Computed values

r2SCAN+rVV10 run on RbAg2AsSe4 (I222, No. 23) finished: electric field gradient Vzz at As = -1.31 ×10²¹ V/m², asymmetry parameter η of the As EFG tensor = 0.59, As quadrupolar coupling magnitude = 9.89 MHz, highest zero-field quadrupole resonance frequency of the As nuclei = 5.22 MHz, electric field gradient Vzz at Se = 47.9 ×10²¹ V/m², asymmetry parameter η of the Se EFG tensor = 0.53
r2SCAN+rVV10 run on Li2ZnSiTe4 (I-4, No. 82) finished: electric field gradient Vzz at Zn = 0.27 ×10²¹ V/m², asymmetry parameter η of the Zn EFG tensor = 0.00, Zn quadrupolar coupling magnitude = 0.808 MHz, highest zero-field quadrupole resonance frequency of the Zn nuclei = 0.242 MHz, electric field gradient Vzz at Si = 0.21 ×10²¹ V/m², asymmetry parameter η of the Si EFG tensor = 0.00
r2SCAN meta-GGA run on HfRh4Al3 (R-3m, No. 166) finished: electric field gradient Vzz at Hf = -2.03 ×10²¹ V/m², asymmetry parameter η of the Hf EFG tensor = 0.00, Hf quadrupolar coupling magnitude = 166 MHz, highest zero-field quadrupole resonance frequency of the Hf nuclei = 35.5 MHz
r2SCAN meta-GGA run on La8RhAl2 (Immm, No. 71) finished: electric field gradient Vzz at Rh = -13.0 ×10²¹ V/m², asymmetry parameter η of the Rh EFG tensor = 0.11, electric field gradient Vzz at Al = -0.61 ×10²¹ V/m², asymmetry parameter η of the Al EFG tensor = 0.19, Al quadrupolar coupling magnitude = 2.15 MHz, highest zero-field quadrupole resonance frequency of the Al nuclei = 0.642 MHz